Simulation summary

Q: What does r2SCAN+rVV10 give for Bi4VTe7 (P-3m1)?
A: The unit cell volume (12 atoms) is 396.0 Å³ and the volume per atom is 33.00 Å³.

Q: What does PET-OMAD-S (machine-learned potential) give for tetragonal Pb₂TeS (P4/mmm, No. 123)?
A: The volume of the conventional unit cell is 119.9 Å³ and the number of formula units Z is 1.

Q: What does PET-OMAD-S (machine-learned potential) give for BaCaZn2Ag2 (P-3m1)?
A: The unit cell volume is 146.7 Å³ and the number of formula units Z is 1.

Q: What does EAM (force field) give for trigonal TiNiAl₃ (P3m1, No. 156)?
A: The unit-cell volume is 86.71 Å³ and the number of atoms in the cell is 5.

Task: estimate the Stillinger-Weber (force field) result for monoclinic Hg₄SSe₃ (Cm, No. 8).
Answer: unit cell volume 437.5 Å³ and number of formula units Z 2

Task: estimate the DFT-PBEsol result for cubic La₃YAl₄O₁₂ (Im-3m, No. 229).
Answer: volume of the conventional unit cell 421.2 Å³ and number of formula units Z 2

Task: estimate the DFT (r2SCAN) result for boron subarsenide (B₆As).
Answer: unit cell volume (hexagonal axes, 42 atoms) 387.9 Å³

Q: What does SOGGA11 give for trigonal Hf₃Zr₂TaN₆ (P3m1, No. 156)?
A: The cell volume V is 137.6 Å³ and the number of atoms in the cell is 12.

Task: estimate the hybrid DFT (HSE06) result for tetragonal YAuP₂ (I-4m2, No. 119).
Answer: unit cell volume (8 atoms) 158.7 Å³

Q: What does DFT (r2SCAN) give for La6Ag2Au (P-3m1)?
A: The unit cell volume (Z = 1) is 274.1 Å³.

Q: What does DFT (r2SCAN) give for monoclinic Pt₄AuSn (P2₁/m, No. 11)?
A: The cell volume V is 196.3 Å³, the number of atoms in the cell is 12 and the volume per atom is 16.36 Å³.

Task: estimate the hybrid DFT (HSE06) result for rhombohedral CaGa₂As₂O₇ (R32, No. 155).
Answer: cell volume V (hexagonal axes, Z = 3) 552.8 Å³

Task: estimate the PET-OMat-S (machine-learned potential) result for orthorhombic La₂NiCu₃ (Pmm2, No. 25).
Answer: unit cell volume (Z = 1) 122.3 Å³

Task: estimate the DFT (r2SCAN) result for trigonal LuCuTe₂ (P3m1, No. 156).
Answer: conventional cell volume 109.7 Å³ and number of atoms in the cell 4

Task: estimate the DFT (r2SCAN) result for 2H-silver.
Answer: conventional cell volume (2 atoms) 34.73 Å³ and volume per atom 17.36 Å³

Task: estimate the DFT (r2SCAN) result for hollandite TiO2 (I4/m).
Answer: unit cell volume 307.7 Å³, number of formula units Z 8 and volume per atom 12.82 Å³

Task: estimate the MACE-MPA-0 (machine-learned potential) result for LiRu2Si (Fm-3m).
Answer: unit cell volume (Z = 4) 197.2 Å³

Task: estimate the OFR2 result for ZnGeSe (P3m1).
Answer: conventional cell volume 57.15 Å³ and number of atoms in the cell 3

Task: estimate the PBE0 result for InAl2AsP2 (P3m1).
Answer: cell volume (Z = 1) 137.5 Å³

Task: estimate the DFT (r2SCAN) result for CaP2GeO6 (R-3) (remark: doubtful: the cell's symmetry or starting geometry may have kept it from a lower structure).
Answer: unit-cell volume (hexagonal axes, 30 atoms) 410.8 Å³

Q: What does r2SCAN+rVV10 give for monoclinic K₂CaThSe₄ (P2/m, No. 10)?
A: The volume of the conventional unit cell (8 atoms) is 241.9 Å³.

Q: What does SevenNet-0 (machine-learned potential) give for CdZnTe2 (Amm2)?
A: The unit cell volume (8 atoms) is 227.5 Å³.

Q: What does hybrid DFT (HSE06) give for monoclinic Na₂Li₂PtO₄ (Cm, No. 8)?
A: The cell volume V (Z = 2) is 219.9 Å³.

Q: What does DFT (r2SCAN) give for trigonal Ni₆Cu₃Ga₂Si (P-3m1, No. 164)?
A: The conventional cell volume is 267.6 Å³ and the number of atoms in the cell is 24.